Q: What does r2SCAN give for tetragonal Co4RuAl5 in P4/mmm, #123?
A: The average net Bader charge per Co atom is -1.92 e, the average net Bader charge per Ru atom is -2.34 e and the average net Bader charge per Al atom is 2.01 e.

Task: estimate the r2SCAN+rVV10 result for monoclinic RbLiInI3 in P2_1/m, #11.
Answer: average net Bader charge per Rb atom 0.83 e, average net Bader charge per Li atom 0.89 e, average net Bader charge per In atom 0.63 e and average net Bader charge per I atom -0.78 e

Task: estimate the r2SCAN result for orthorhombic Mg6Ni5 in Immm, #71.
Answer: average net Bader charge per Mg atom 1.52 e and average net Bader charge per Ni atom -1.82 e

Task: estimate the r2SCAN result for triclinic W6Mo5Mn in P-1, #2.
Answer: average net Bader charge per W atom -0.12 e, average net Bader charge per Mo atom 0.08 e and average net Bader charge per Mn atom 0.31 e

Task: estimate the r2SCAN result for orthorhombic Ca2TaN3 in Cmce, #64.
Answer: average net Bader charge per Ca atom 1.50 e, average net Bader charge per Ta atom 2.33 e and average net Bader charge per N atom -1.78 e

Q: What does r2SCAN give for tetragonal MnFeSi2 in P4/mmm, #123?
A: The average net Bader charge per Mn atom is -0.17 e, the average net Bader charge per Fe atom is -0.52 e and the average net Bader charge per Si atom is 0.34 e.

Task: estimate the r2SCAN+U result for CsNaUCl6 in P-31c.
Answer: average net Bader charge per Cs atom 0.91 e, average net Bader charge per Na atom 0.89 e, average net Bader charge per U atom 2.45 e and average net Bader charge per Cl atom -0.71 e

Task: estimate the r2SCAN+rVV10 result for Tl3Ho2TmSe6 in C2/m.
Answer: average net Bader charge per Tl atom 0.58 e, average net Bader charge per Ho atom 1.88 e, average net Bader charge per Tm atom 1.90 e and average net Bader charge per Se atom -1.23 e

Q: What does r2SCAN give for tetragonal Mg3HfPd4 in I4/mmm, #139?
A: The average net Bader charge per Mg atom is 1.58 e, the average net Bader charge per Hf atom is 1.71 e and the average net Bader charge per Pd atom is -1.62 e.

Q: What does r2SCAN give for monoclinic La3Co4Ge4 in C2/m, #12?
A: The average net Bader charge per La atom is 1.49 e, the average net Bader charge per Co atom is -0.29 e and the average net Bader charge per Ge atom is -0.83 e.

Task: estimate the r2SCAN result for hexagonal Y3CoGa5 in P-62m, #189.
Answer: average net Bader charge per Y atom 1.57 e, average net Bader charge per Co atom -0.86 e and average net Bader charge per Ga atom -0.77 e

Q: What does r2SCAN+U give for orthorhombic CaMn2O4 in Pnma, #62?
A: The average net Bader charge per Ca atom is 1.57 e, the average net Bader charge per Mn atom is 1.80 e and the average net Bader charge per O atom is -1.29 e.

Q: What does r2SCAN give for tetragonal Ni9Ga2Ge in P4/mmm, #123?
A: The average net Bader charge per Ni atom is -0.13 e, the average net Bader charge per Ga atom is 0.46 e and the average net Bader charge per Ge atom is 0.22 e.

Q: What does r2SCAN give for tetragonal Sc2Co5InB2 in P4/mbm, #127?
A: The average net Bader charge per Sc atom is 1.55 e, the average net Bader charge per Co atom is -0.41 e, the average net Bader charge per In atom is 0.06 e and the average net Bader charge per B atom is -0.55 e.

Q: What does r2SCAN give for monoclinic Sc5CS5 in C2/m, #12?
A: The average net Bader charge per Sc atom is 1.79 e, the average net Bader charge per C atom is -2.18 e and the average net Bader charge per S atom is -1.35 e.

Q: What does r2SCAN give for tetragonal Mg2Rh4InGe in P4/mmm, #123?
A: The average net Bader charge per Mg atom is 1.61 e, the average net Bader charge per Rh atom is -0.99 e, the average net Bader charge per In atom is 0.48 e and the average net Bader charge per Ge atom is 0.25 e.